Experimental results

LuCo3B2 | experimental | Sommerfeld coefficient 12.42 mJ/(mol K²)
Mn (α) | experimental | Sommerfeld coefficient 10.6 mJ/(mol K²)
UAl2 | experimental | Sommerfeld coefficient 140.1 mJ/(mol K²)
LaC1.35 (I-43d, sesquicarbide, Pu2C3 type) | experimental | Sommerfeld coefficient 4.79 mJ/(mol K²)
Ce2Sn5 (from above the ordering temperature) | experimental | Sommerfeld coefficient 44.03 mJ/(mol K²)
W (from low-temperature heat capacity, 5-15 K) | experimental | Sommerfeld coefficient 1.11 mJ/(mol K²)
VB2 | experimental | Sommerfeld coefficient 4.83 mJ/(mol K²)
PuCoGa5 (approximate value) | experimental | Sommerfeld coefficient 79.8 mJ/(mol K²)
Sr2RuO4 (I4/mmm, K2NiF4-type) | experimental | Sommerfeld coefficient 38.99 mJ/(mol K²)
BaIrO3 (3C) | experimental | Sommerfeld coefficient 6.85 mJ/(mol K²)
Na | experimental | Sommerfeld coefficient 1.47 mJ/(mol K²)
CeOs2 (P63/mmc, polycrystal, C14 (hexagonal Laves, MgZn2 type), fit between 6 and 14 K, low-temperature upturn disregarded) | experimental | Sommerfeld coefficient 21.99 mJ/(mol K²)